First-principles data

| Formula | Symmetry | Theory | Distance to the convex hull [meV per atom] | E_coh per atom [eV/atom] | DOS(EF) [per eV per atom] | Bare linear specific-heat coefficient γb [mJ/(mol K²)] | Calculated density [g/cm³] | Formation energy with SOC [eV/atom] |
|---|---|---|---|---|---|---|---|---|
| Y₆Co₂Pt | Immm | r²SCAN | 55 | 4.76 | 0.81 | 17.28 | 6.50 | -0.330 |